Simulation summary

| Crystal | Symmetry | Theory | Result |
|---|---|---|---|
| Co6FeNi2Y3 | R-3m | r2SCAN | conventional cell volume (hexagonal axes) 526.0 Å³; number of formula units Z 3 |
| HgMg2SeTe3Zn | Amm2 | HSE06 | cell volume V 993.4 Å³; number of formula units Z 4 |
| Ba6O3Se5Zr | Fmm2 | MACE-MPA-0 (machine-learned potential) | cell volume V 1862 Å³; number of formula units Z 4 |
| LiN4Sc2Ta | Pbca | r2SCAN | cell volume V (Z = 8) 711.7 Å³ |
| ClHgO3P | P21 | r2SCAN+rVV10 | unit cell volume (Z = 2) 203.6 Å³ |
| NaLiSn4As4 | P2/m | PET-OMAD-S (machine-learned potential) | unit-cell volume 242.4 Å³; number of atoms in the cell 10; volume per atom 24.24 Å³ |
| Fe3O7V | R3m | r2SCAN+U | unit cell volume (hexagonal axes, 33 atoms) 408.2 Å³; volume per atom 12.37 Å³ |
| Ga4Se3Te | Cm | r2SCAN+D3(BJ) | volume of the unit cell 833.1 Å³; number of atoms in the cell 32; volume per atom 26.03 Å³ |
| CY3 | Immm | PBEsol | unit cell volume (8 atoms) 197.2 Å³ |
| gamma-copper monochloride | - | optB88-vdW | unit cell volume 158.2 Å³; number of atoms in the cell 8 |
| Au2Se | P-3m1 | r2SCAN | unit cell volume (3 atoms) 60.27 Å³ |
| La2NiO6V | P21/c | r2SCAN | cell volume V 237.2 Å³; number of formula units Z 2; volume per atom 11.86 Å³ |
| N2W3 | R-3m | r2SCAN+SOC | unit-cell volume (hexagonal axes) 170.1 Å³; number of atoms in the cell 15 |
| N3S3Ti4Zr2 | C2/c | r2SCAN | unit cell volume 632.2 Å³; number of atoms in the cell 48 |
| AlCu2In2Ni2 | Amm2 | r2SCAN | unit cell volume (28 atoms) 394.7 Å³ |
| NaBa6 | P-1 | r2SCAN | cell volume V (7 atoms) 445.2 Å³ |